First-principles data

r²SCAN+rVV10 run on KAgZnCl5 in C2/c, No. 15 finished: electron occupation of the 3p subshell per potassium atom = 6.0, barycentre of the filled part of the K 3p band referenced to the valence band edge Ev = -11.67 eV, electron occupation of the 4d subshell per silver atom = 9.5, barycentre of the filled part of the Ag 4d band referenced to the valence band edge Ev = -3.11 eV, electron occupation of the 3d subshell per zinc atom = 10, barycentre of the filled part of the Zn 3d band referenced to the valence band edge Ev = -5.47 eV
r2SCAN meta-GGA run on LiBH3 in C2/m, No. 12 finished: electric field gradient (EFG) Vzz at lithium nuclei = -0.052 ×10²¹ V/m², asymmetry parameter of the electric field gradient at Li = 0.18, absolute value of the nuclear quadrupole coupling constant of lithium = 0.051 MHz, highest nuclear quadrupole resonance frequency of lithium = 0.025 MHz, electric field gradient (EFG) Vzz at boron nuclei = -0.85 ×10²¹ V/m², asymmetry parameter of the electric field gradient at B = 0.07
PBEsol+DMFT run on VPt3(0001) slab in P63/mmc, No. 194, slab thickness = 4.5 Å finished: maximum PM-phase persistent d-shell moment = 0.699 μ_B, maximum instantaneous local moment of a d shell = 2.047 μ_B, mass enhancement m*/m = 1.388
r2SCAN meta-GGA run on La12Co6Tl in Im-3, No. 204 finished: crystallographic density Dx = 6.97 g cm⁻³, energy relative to competing phases = 54 meV per atom, cohesive energy (E_coh) = 4.16 eV atom⁻¹, electronic DOS g(EF) = 0.83 per eV per atom
r2SCAN meta-GGA run on Ca4GeSi in Pmc21, No. 26 finished: formation enthalpy = -0.63 eV atom⁻¹
r2SCAN meta-GGA run on Ir3InGa2 in P4/mmm, No. 123 finished: absolute value of the nuclear quadrupole coupling constant of gallium = 3.62 MHz, highest nuclear quadrupole resonance frequency of gallium = 1.81 MHz
r²SCAN+rVV10 run on C7H4CdN4O3 in P21/c, No. 14 finished: ΔE_hull = 161 meV per atom, cohesive energy (E_coh) = 5.23 eV atom⁻¹, crystallographic density Dx = 2.57 g cm⁻³
r2SCAN meta-GGA run on SrMg3Ga2 in C2/m, No. 12 finished: shear modulus μ = 27.1 GPa, tensile modulus = 66.9 GPa, Poisson's ratio ν = 0.23, crystallographic density Dx = 3.44 g cm⁻³, bulk modulus −V(∂P/∂V) = 41.6 GPa, universal anisotropy index A^U = 0.45
r²SCAN+U run on La2Ni2O5 in P42/m, No. 84, absolute temperature 300 K finished: κph ∥ a = 8.6 W/(m·K), lattice thermal conductivity along the b axis = 8.6 W/(m·K), c-axis phonon thermal conductivity kph = 13 W/(m·K)
r2SCAN meta-GGA run on gallium antimonate (GaSbO4) in Cmmm, No. 65, absolute temperature 300 K finished: third-order anharmonic force in classically sampled thermal configurations as a percent of the harmonic force = 12, four-phonon share of heat-carrying phonon scattering in per cent = 4, 100 × κC/(κP + κC) = 1
DFT (PBEsol) run on Ag2PbSTe2 in Cmc21, No. 36 finished: cell volume per atom = 30.2 A^3/atom
r2SCAN meta-GGA run on Ti4InC2Se in P-6m2, No. 187 finished: ε2 at 3 eV excluding the intraband (Drude) term = 11, ε2 at 5 eV excluding the intraband (Drude) term = 12